DFT results

formula & space group & functional & remark & result \\
\hline
CaCdZn2S4 & I-42m & DFT (r2SCAN) & - & total spin moment 0.00 μB per formula unit \\
RbVMoCl$_6$ & P312, no. 149 & r2SCAN+U+rVV10 & - & total spin moment 0.00 μB/formula unit \\
ScMgNiIr & F-43m, no. 216 & DFT (r2SCAN) & - & total spin moment 0.17 μB/formula unit \\
Sr4ScMoO8 & P2/m & r2SCAN+U & - & net magnetic moment 0.00 μB per formula unit \\
Rb$_2$CuMnO$_4$ & I-4, no. 82 & DFT (PBE) & - & total magnetic moment per formula unit 2.0 μB \\
GdMgPt$_2$ & Fm-3m, no. 225 & DFT (r2SCAN) & - & magnetic moment 7.22 μB per formula unit \\
ScZn$_2$Ga & P3m1, no. 156 & DFT (r2SCAN) & - & total spin moment 0.00 μB/formula unit \\
Tl$_2$PbBe$_2$F$_8$ & R-3m, no. 166 & r2SCAN+rVV10 & - & net moment per formula unit 0.00 μB \\
BaRuGe$_3$ & I4mm, no. 107 & DFT (r2SCAN) & - & net moment 0.00 μB per formula unit \\
K$_3$VTe$_2$S$_2$ & Fmm2, no. 42 & r2SCAN+rVV10 & - & net moment 0.00 μB per formula unit \\
TlPb$_2$S$_2$F & P3m1, no. 156 & rev-vdW-DF2 & - & total spin moment 0.00 μB per formula unit \\
Fe7Pd & Cmmm & DFT (r2SCAN) & another spin order may be lower & net magnetic moment per formula unit 19.32 μB \\